Simulation summary

Cs4Ag2PBi (space group Amm2) by WC (remark: doubtful: it includes the strain energy of another functional's geometry) -> formation energy -0.32 eV/atom
Ca4SeTe3 (space group Cmmm) by SevenNet-l3i5 (machine-learned potential) -> formation energy -1.73 eV/atom
ordered HfS0.75SeTe0.25 (space group P3m1) by rVV10 -> formation energy -1.36 eV/atom
La2RhAgIn (space group P21/m) by r2SCAN meta-GGA -> formation energy -0.60 eV/atom
SrCuSeF (space group P4/nmm) by r2SCAN meta-GGA -> formation energy -2.26 eV/atom
Ta2MnRh9 (space group P4/mmm) by r2SCAN meta-GGA -> formation energy -0.50 eV/atom
BaSrMo2O6 (space group I4/mmm) by r2SCAN+U -> formation energy -2.61 eV/atom
HfHgS2 (space group R-3m) by DFT (PBEsol) -> formation energy -1.15 eV/atom
Ni2VSi (space group Pmc21) by LAK (remark: doubtful: it includes the strain energy of another functional's geometry) -> formation energy -0.17 eV/atom
HfZrTiSiO8 (space group I-4) by AM05 (remark: doubtful: it includes the strain energy of another functional's geometry) -> formation energy -3.15 eV/atom
alpha-zinc phosphide (space group P42/nmc) by r2SCAN meta-GGA -> formation energy -0.28 eV/atom [experiment: formation enthalpy = -39.5 kcal/mol (tetragonal, 298 K, from red phosphorus)]
Na2HgBrCl3 (space group Amm2) by r2SCAN meta-GGA -> formation energy -1.50 eV/atom
MgZn2O3 (space group P3m1) by r2SCAN meta-GGA -> formation energy -2.04 eV/atom
HfTaN (space group P-3m1) by r2SCAN meta-GGA -> formation energy -1.16 eV/atom
CsTbSe4 (space group P4/nbm) by r2SCAN+rVV10 -> formation energy -1.39 eV/atom
Y2Al2Ge3 (space group C2/m) by r2SCAN meta-GGA -> formation energy -0.63 eV/atom
TlIn(CO3)2 (space group C2/c) by r2SCAN meta-GGA -> formation energy -1.49 eV/atom
HfMn2SiC (space group Cmcm) by r2SCAN meta-GGA -> formation energy -0.44 eV/atom
ordered HgSe0.125Te0.875 (space group P-42m) by PET-MAD-S 1.6 (machine-learned potential) -> formation energy -0.21 eV/atom
Ta3NbB4 (space group Pm-3m) by LAK (remark: doubtful: it includes the strain energy of another functional's geometry) -> formation energy -0.68 eV/atom
Ca4LaYN4 (space group P2/m) by DFT (PBEsol) -> formation energy -1.12 eV/atom
Sr5Cr5O14 (space group R-3m) by r2SCAN meta-GGA -> formation energy -2.72 eV/atom
Ti2WCo9 (space group R3m) by revTPSS -> formation energy -0.21 eV/atom
InRhVO6 (space group Pmmn) by r2SCAN meta-GGA -> formation energy -1.79 eV/atom